Within r²SCAN, Al1 Pd2 Y1 (space group R-3m) is found to have an energy above the ground-state hull of 43 meV atom⁻¹, an energy of cohesion of 4.90 eV/atom, a total density of states (TDOS) at E_F of 0.50 per eV per atom, an unrenormalised electronic heat capacity coefficient of 4.68 mJ/(mol K²) and a theoretical density of 7.25 g/cm3.
Te0.3Sb0.28Se0.22Si0.2 glass was studied in r2SCAN+rVV10 (remark: a learned potential made the glass), where its phonon entropy S_ph (T = 300 K) equals 5.08 k_B per atom and its zero-point energy (ZPE) equals 28.2 meV atom⁻¹.
Nb2FePt (space group P4/mmm) was studied in r²SCAN, where its energy above the ground-state hull equals 146 meV atom⁻¹, its energy of cohesion equals 6.06 eV/atom, its total density of states (TDOS) at E_F equals 0.66 per eV per atom, its unrenormalised electronic heat capacity coefficient equals 6.20 mJ/(mol K²), its theoretical density equals 11.74 g/cm3 and its energy of formation including the spin-orbit interaction equals -0.253 eV/atom.
Fe1 In1 La4 (space group Immm) was studied in r²SCAN, where its energy above the ground-state hull equals 79 meV atom⁻¹, its energy of cohesion equals 3.98 eV/atom, its total density of states (TDOS) at E_F equals 0.82 per eV per atom, its unrenormalised electronic heat capacity coefficient equals 11.64 mJ/(mol K²) and its theoretical density equals 6.62 g/cm3.
Within r2SCAN+rVV10, La4 N2 S1 Sb2 (space group C2/m) is found to have an energy above the ground-state hull of 26 meV atom⁻¹, an energy of cohesion of 5.59 eV/atom, a total density of states (TDOS) at E_F of 0.11 per eV per atom, an unrenormalised electronic heat capacity coefficient of 2.25 mJ/(mol K²), a theoretical density of 5.84 g/cm3 and an energy of formation including the spin-orbit interaction of -1.682 eV/atom.
LaCu3 (space group R-3m) was studied in r²SCAN, where its energy above the ground-state hull equals 25 meV atom⁻¹, its energy of cohesion equals 4.05 eV/atom, its total density of states (TDOS) at E_F equals 0.65 per eV per atom, its unrenormalised electronic heat capacity coefficient equals 6.12 mJ/(mol K²) and its theoretical density equals 7.34 g/cm3.
Within PBEsol+DMFT, Cr1 Rh3 (space group I4/mmm) is found to have a γ_el of 29.224 mJ/(mol K²).
Within r²SCAN, NiSn (Sn → In substitution at 5 of 10 Sn sites) (remark: it fails the test of stability) is found to have a reaction volume change ΔV/V_0 (elements → compound) of -8.42 %, a heat of formation (ΔH_form) of -0.168 eV/atom and a signed distance to the convex hull of competing phases (negative if stable) of 0.081 eV/atom.
Ca1 Ga2 P2 (space group P63/mmc) was studied in r²SCAN, where its phonon contribution to the entropy (T = 50 K) equals 10.5 J/(mol K), its phonon contribution to the entropy (T = 100 K) equals 40.5 J/(mol K), its phonon contribution to the entropy (T = 200 K) equals 99.0 J/(mol K), its phonon contribution to the entropy (T = 298 K) equals 142.0 J/(mol K), its phonon contribution to the entropy (T = 600 K) equals 224.5 J/(mol K) and its phonon contribution to the entropy (T = 1000 K) equals 287.5 J/(mol K).
Within r²SCAN, Ba1 F11 Ta2 (space group Ibam) is found to have an energy above the ground-state hull of 81 meV atom⁻¹, an energy of cohesion of 5.56 eV/atom, a total density of states (TDOS) at E_F of 0.07 per eV per atom, an unrenormalised electronic heat capacity coefficient of 2.2 mJ/(mol K²), a theoretical density of 4.98 g/cm3 and an energy of formation including the spin-orbit interaction of -3.582 eV/atom.
Within r²SCAN, Mn1 Mo1 Si1 (space group P-62m) is found to have an energy above the ground-state hull of 0.0 meV atom⁻¹, an energy of cohesion of 4.89 eV/atom, a total density of states (TDOS) at E_F of 0.33 per eV per atom, an unrenormalised electronic heat capacity coefficient of 2.31 mJ/(mol K²) and a theoretical density of 7.33 g/cm3.
Within r²SCAN, B4 Hf2 Ru5 (space group Pbam) is found to have an energy above the ground-state hull of 0.0 meV atom⁻¹, an energy of cohesion of 6.89 eV/atom, a total density of states (TDOS) at E_F of 0.41 per eV per atom, an unrenormalised electronic heat capacity coefficient of 10.7 mJ/(mol K²), a theoretical density of 11.6 g/cm3 and an energy of formation including the spin-orbit interaction of -0.625 eV/atom.
Within r2SCAN+rVV10, La6MnTe2 (space group P-62m) is found to have an energy above the ground-state hull of 41 meV atom⁻¹, an energy of cohesion of 4.55 eV/atom, a total density of states (TDOS) at E_F of 0.91 per eV per atom, an unrenormalised electronic heat capacity coefficient of 19.35 mJ/(mol K²), a theoretical density of 6.62 g/cm3 and an energy of formation including the spin-orbit interaction of -0.783 eV/atom.
Within PBEsol+DMFT, ordered MoVS0.5Te3.5 (space group P3m1) is found to have a γ_el of 23.874 mJ/(mol K²).
Mg3 Pt4 Si2 (space group C2/m) was studied in r²SCAN, where its energy above the ground-state hull equals 78 meV atom⁻¹, its energy of cohesion equals 4.91 eV/atom, its total density of states (TDOS) at E_F equals 0.26 per eV per atom, its unrenormalised electronic heat capacity coefficient equals 5.58 mJ/(mol K²), its theoretical density equals 10.4 g/cm3 and its energy of formation including the spin-orbit interaction equals -0.750 eV/atom.
Within r2SCAN+rVV10, RbUBr6 (space group R-3) is found to have a phonon contribution to the entropy (T = 50 K) of 104.0 J/(mol K), a phonon contribution to the entropy (T = 100 K) of 205.6 J/(mol K), a phonon contribution to the entropy (T = 200 K) of 329.6 J/(mol K), a phonon contribution to the entropy (T = 298 K) of 406.4 J/(mol K), a phonon contribution to the entropy (T = 600 K) of 544.0 J/(mol K) and a phonon contribution to the entropy (T = 1000 K) of 645.6 J/(mol K).
La3NiZn (space group C2/m) was studied in r²SCAN, where its energy above the ground-state hull equals 24 meV atom⁻¹, its energy of cohesion equals 3.82 eV/atom, its total density of states (TDOS) at E_F equals 0.78 per eV per atom, its unrenormalised electronic heat capacity coefficient equals 9.20 mJ/(mol K²) and its theoretical density equals 6.90 g/cm3.
Co2 Nb1 (space group P63/mmc) was studied in PBEsol+DMFT, where its γ_el equals 15.921 mJ/(mol K²). Experiment gives Co2 Nb1 (MgCu2 type, Fd-3m) a Sommerfeld coefficient of 18.9 mJ/(mol K²).
amorphous Ca70Ti30 was studied in r²SCAN (remark: a learned potential made the glass; the alloy has partly unmixed), where its phonon entropy S_ph (T = 300 K) equals 4.76 k_B per atom and its zero-point energy (ZPE) equals 24.8 meV atom⁻¹.
Within r²SCAN, Ag1 Cu1 F6 Sc1 (space group C2/c) is found to have a phonon contribution to the entropy (T = 50 K) of 34.2 J/(mol K), a phonon contribution to the entropy (T = 100 K) of 90.0 J/(mol K), a phonon contribution to the entropy (T = 200 K) of 186.3 J/(mol K), a phonon contribution to the entropy (T = 298 K) of 259.2 J/(mol K), a phonon contribution to the entropy (T = 600 K) of 404.1 J/(mol K) and a phonon contribution to the entropy (T = 1000 K) of 515.7 J/(mol K).
ordered Ca4Sb2.5P0.5 (space group I-4) was studied in r2SCAN+rVV10, where its energy above the ground-state hull equals 47 meV atom⁻¹, its energy of cohesion equals 3.70 eV/atom, its total density of states (TDOS) at E_F equals 0.64 per eV per atom, its unrenormalised electronic heat capacity coefficient equals 10.57 mJ/(mol K²), its theoretical density equals 3.95 g/cm3 and its energy of formation including the spin-orbit interaction equals -1.193 eV/atom.
Within PBEsol+DMFT, Co2 Si6 Ti1 (space group P-3m1) is found to have a γ_el of 8.208 mJ/(mol K²).
Within r2SCAN+rVV10, Bi2 Cu1 S5 Ti1 (space group Cmc21) is found to have an energy above the ground-state hull of 95 meV atom⁻¹, an energy of cohesion of 3.98 eV/atom, a total density of states (TDOS) at E_F of 0.30 per eV per atom, an unrenormalised electronic heat capacity coefficient of 6.39 mJ/(mol K²), a theoretical density of 6.23 g/cm3 and an energy of formation including the spin-orbit interaction of -0.660 eV/atom.
Au3In2 (space group P-3m1) was studied in r²SCAN, where its energy above the ground-state hull equals 7 meV atom⁻¹, its energy of cohesion equals 3.23 eV/atom, its total density of states (TDOS) at E_F equals 0.26 per eV per atom, its unrenormalised electronic heat capacity coefficient equals 3.10 mJ/(mol K²), its theoretical density equals 12.85 g/cm3 and its energy of formation including the spin-orbit interaction equals -0.223 eV/atom.